DFT results

Task: estimate the hybrid DFT (HSE06) result for GaScCa [P4/nmm].
Answer: volume of the conventional unit cell 159.9 Å³ and number of atoms in the cell 6

Task: estimate the DFT (r2SCAN) result for Hf3Ba4S10 [I4/mmm].
Answer: volume of the conventional unit cell 879.6 Å³ and number of formula units Z 2

Task: estimate the PET-OMat-S (machine-learned potential) result for Ni2NbSi2 [P4/mbm].
Answer: volume of the conventional unit cell 126.8 Å³ and number of atoms in the cell 10

Q: What does DFT (r2SCAN) give for Ag4Zn8In [Pmm2]?
A: The volume of the conventional unit cell (Z = 1) is 212.8 Å³.